| formula | space group | case | method | remark | result |
|---|---|---|---|---|---|
| Rb3CuNi2F9 | C2/m | - | r2SCAN+U shifted to the HSE06 gap | - | RI (long-wavelength limit) 1.53; electronic contribution to the dielectric constant 2.33; index of refraction at 589 nm 1.54; optical birefringence (λ → ∞) 0.034; Δn at 589 nm 0.038; V_d 66 |
| La2SiO4(CO3) | P-1, #2 | 300 K | r2SCAN | - | third-order force as a percentage of the second-order force for classical thermal displacements 13; percent 4-phonon contribution to τ⁻¹ of heat-carrying phonons 13; off-diagonal contribution to lattice thermal conductivity in percent 15 |
| Ta2Cr3 | I4/mmm, #139 | - | SevenNet-0 (machine-learned potential) | - | C44 8.28 GPa; Poisson's ratio (Voigt–Reuss–Hill average) 0.454 |
| half-Heusler LiCdSb | - | - | r2SCAN+rVV10 | - | formation energy relative to the convex hull 0.0 meV atom⁻¹; cohesive energy 2.37 eV atom⁻¹; crystal density 5.45 g/cm³; ΔH_f (incl. SOC) -0.453 eV atom⁻¹ |
| Ca4SiP | P4/mmm, #123 | - | r2SCAN | - | electronic DOS at the Fermi energy 0.42 per eV per atom |
| Na2CdPb | Cmcm | - | PBEsol | - | ΔE_f -0.1 eV atom⁻¹ |
| RbVCl6 | C2/m, #12 | - | HSE06 | - | calculated band gap 2.1 eV |
| Hg3Se2S | Cc, #9 | - | r2SCAN + SOC | The undoped crystal's own electrons and holes change the coefficient by 10 μV/K or more up to 10¹⁹ per cm³ at 300 K, up to 10²⁰ at 600 K and up to 10²⁰ at 900 K, and the second set's often at heavier doping and lower temperature too. Those values, of which some even have their sign reversed, hang on the gap, and on giving electrons and holes the same relaxation time. r2SCAN can close a real gap. HSE06 gives these bands no gap | intrinsic electron or hole concentration at 300 K 3e+18 per cm³; intrinsic electron or hole concentration at 600 K 9.5e+18 per cm³; intrinsic electron or hole concentration at 900 K 2e+19 per cm³ |